Within GGA-PBEsol, wurtzite InAs [P6₃mc] is found to have an entropy at 298.15 K of 78.82 J/(mol K). Experimentally, InAs (F-43m) has a standard entropy of 75.7 J/(mol K) (single crystal, 298 K).